* Pd2CaP2 in I4/mmm, #139: r2SCAN a-axis resistivity at 300 K 31 μΩ-cm, c-axis resistivity at 300 K 12 μΩ-cm
* IrLaGe in I41md, #109: r2SCAN a-axis resistivity at 300 K 87 μΩ-cm, c-axis resistivity at 300 K 84 μΩ-cm